* La2NiGaC (space group P4/mmm, #123): HISS (remark: doubtful: a missing or small moment may come from starting with too little spin, or none) density of electronic states g(E) within roughly 0.2 eV on either side of the Fermi level 0.569 states/eV per atom